Computed values

Formula, Space group, Case, Method, Remark, Result
monoclinic Ca₂Cu, C2/m, -, r2SCAN, -, elastic stiffness C11 40.8 GPa; elastic stiffness C12 18.6 GPa; elastic stiffness C13 16.5 GPa; elastic stiffness C22 45.1 GPa; elastic stiffness C23 19.2 GPa; elastic stiffness C33 32.7 GPa
tetragonal BaCdBiCl, P4/nmm, -, PBEsol, -, cell volume per atom 29.9 A^3/atom
ZrP2S6, P42/m, holes, r²SCAN+SOC, -, thermopower at room temperature for a doping level of 1e+18 cm⁻³ 622 μV K⁻¹; thermopower at room temperature for a doping level of 1e+19 cm⁻³ 424 μV K⁻¹; thermopower at room temperature for a doping level of 1e+20 cm⁻³ 228 μV K⁻¹; thermopower at room temperature for a doping level of 1e+21 cm⁻³ 54 μV K⁻¹
orthorhombic Sr₄RhZn₃, Pmm2, -, r2SCAN, -, electron-phonon coupling strength 0.35; percentage of the electron-phonon coupling constant λ from the three lowest branches 30 %; critical temperature for superconductivity 0.00 K; anisotropic T_c 0.00 K; phonon-enhanced Sommerfeld coefficient 14 mJ/(K² mol of formula units); Fermi-level density of states g(E_F) summed over spin 0.55 per eV per atom
Cu4PtO5, P2/m, -, r2SCAN, -, magnitude of m_s(Cu) with SOC 0.56 Bohr magnetons
tetragonal Zr₃SiO₈, I4̄2m, "F_O, 8i, frac. coords. 0.19 0.19 0.16, growth conditions minimizing the defect's E_form", r²SCAN with HSE06 band edges, further charges may be stable, energy of formation for net charge +1 with the electron chemical potential at the VBM -3.71 eV; energy of formation for net charge 0 with the electron chemical potential at the VBM 1.09 eV
monoclinic K₂EuP₂S₇, C2, -, r²SCAN+rVV10, -, cell volume per atom 26.1 A^3/atom
tetragonal AuCl, P4₂/ncm, -, r²SCAN+SOC, -, spin-splitting energy ΔE (VB) 0.00 meV; coefficient α of the SOC-induced valence-band spin splitting 0.00 eV Å; spin splitting Δ_CB 0.00 meV; k-linear conduction-band spin-splitting coefficient 0.00 eV Å
monoclinic Ba₂ULi₂S₅, C2/m, -, PBEsol, -, Debye temperature from elastic constants 256.5 K
tetragonal ordered Zr₀.₂₅Ti₀.₇₅Ir, P4/mmm, -, r2SCAN, -, shortest Ti–Ir distance 2.63 Å; shortest Zr–Ir distance 2.87 Å
Sr2Zn3Al4Ge, P-4m2, -, r2SCAN, -, imaginary dielectric function ε_2 (interband only) at 3 eV 20; imaginary dielectric function ε_2 (interband only) at 5 eV 4.8
rhombohedral YGaCO, R3̄m, -, PBEsol, -, formation energy per atom -1.40 eV atom⁻¹
Sr2PdAuIn4, Amm2, -, r2SCAN, -, shear modulus of elasticity 25.8 GPa; Young's modulus E 66.4 GPa; Poisson's ratio 0.29; ρ 7.71 g cm⁻³; incompressibility K 48.8 GPa; universal anisotropy index (5G_V/G_R + K_V/K_R − 6) 0.80
orthorhombic ThRe₄Si₂, Pnnm, -, r2SCAN, -, formation energy per atom -0.54 eV atom⁻¹
Mn5Si3-type Zr5Si3, P63/mcm, "(10-11) surface, ending in Si over Zr", r2SCAN, -, electron work function 3.42 eV
orthorhombic Sc₂As, Pnma, -, r2SCAN, -, bulk resistivity times mean free path along the axis where the product is largest 54.3 ×10⁻¹⁶ Ω m²; spin polarization of the current 61 %
non-crystalline Te₀.₇₁S₀.₂Ge₀.₀₉, -, -, r²SCAN+rVV10, a learned potential made the glass; the alloy has partly unmixed; this method failed its lab check; its conductivities tend to be low, κ_AF(100 K) 0.131 W/m·K; κ_AF(150 K) 0.136 W/m·K; κ_AF(200 K) 0.139 W/m·K; κ_AF(250 K) 0.140 W/m·K; κ_AF(400 K) 0.141 W/m·K; κ_AF(500 K) 0.141 W/m·K
orthorhombic IrPdSi₂, Pmn2₁, -, vdW-DF, -, density of states within about 0.2 eV of the Fermi energy 0.191 states/eV per atom
CuZnF5, P21/c, -, r2SCAN, -, shear modulus of elasticity 22 GPa; Young's modulus E 57 GPa
Co4AlIn2Ge, Pmmm, -, PBEsol+DMFT, -, maximum dynamically screened moment of a d shell in the paramagnetic state 0.393 Bohr magnetons; maximum instantaneous local moment of a d shell 1.398 Bohr magnetons; ratio of the quasiparticle effective mass to the band mass 1.735
monoclinic LaSe₂, P2₁/c, Hᵢ, HSE06, -, (0/1+) donor level above the valence band 0.68 eV; donor ionization energy (0/1+) 0.00 eV
monoclinic ordered In₀.₅Al₁.₅NAs, Cm, pressure: 3 GPa, PBEsol, -, cell volume per atom 16.4 A^3/atom
C30H16CuN6O2, P-1, -, r²SCAN+rVV10, -, net magnetization 0.02 μ_B/atom
ThWBeB3, Pbam, -, HSE06, -, ρ 10.60 g cm⁻³; signed distance to the hull of all other phases (positive above) 26 meV per atom